1. Al1 Ba1 Mg1 Si2 (I-4m2, No. 119): r²SCAN resistivity times mean free path along worst axis 31.1 ×10⁻¹⁶ Ω m²